{"compound": "monoclinic Cd2Ca3P4", "space_group": "C2/m", "method": "r²SCAN+D3(BJ)-ATM", "unit cell volume [Å³]": 395.2, "number of formula units Z": 2}
{"compound": "rhombohedral TaAu3SeS3", "space_group": "R3m", "method": "DFT (r2SCAN)", "unit cell volume (hexagonal axes) [Å³]": 636.5, "number of formula units Z": 3}
{"compound": "monoclinic TlFeP2O8", "space_group": "C2/m", "method": "r²SCAN+U", "unit cell volume [Å³]": 288.2, "number of atoms in the cell": 24, "volume per atom [Å³]": 12.01}
{"compound": "alpha-LiAlO2", "space_group": "R-3m", "method": "r²SCAN+rVV10", "unit cell volume (hexagonal axes) [Å³]": 95.28, "number of formula units Z": 3}
{"compound": "tetragonal NiCo4V4", "space_group": "I4/mmm", "method": "DFT-PBEsol", "unit cell volume [Å³]": 200.8, "number of atoms in the cell": 18}
{"compound": "CoIrGeSi3", "space_group": "R3m", "method": "DFT (r2SCAN)", "unit cell volume (hexagonal axes, Z = 3) [Å³]": 258.9}
{"compound": "tetragonal HgCd4Te5", "space_group": "I-4m2", "method": "PET-OMat-S (machine-learned potential)", "unit cell volume [Å³]": 730.1, "number of formula units Z": 2}
{"compound": "monoclinic Fe2ZnSe4", "space_group": "C2/m", "method": "DFT-PBEsol", "unit cell volume (14 atoms) [Å³]": 239.5}